DFT results

| formula | symmetry | system | method | result |
|---|---|---|---|---|
| monoclinic Na<sub>2</sub>PrAsSe<sub>2</sub>S<sub>2</sub> | P2<sub>1</sub>, No. 4 | - | r2SCAN+rVV10 | density 4.13 g/cm³ |
| SrRhGeSi2 | I4mm | Cu substituting for Si, 1 in 10 | DFT-r2SCAN | density of states within about 0.4 eV of the Fermi level 0.385 states/eV per atom |
| tetragonal ordered Sn<sub>0.5</sub>Si<sub>0.5</sub>S<sub>2</sub> | I-4, No. 82 | - | AM05 | hole mass (harmonic mean over directions) 0.898 m_e |
| orthorhombic Mg<sub>14</sub>FeCrO<sub>16</sub> | Pmmm, No. 47 | - | r2SCAN+U | energy above hull 58 meV/atom; density 3.86 g/cm³ |